Calculated properties

When Ir2MgGa [Fm-3m] is calculated with PET-OMat-S (machine-learned potential), the unit cell volume is 231.6 Å³ and the number of formula units Z is 4.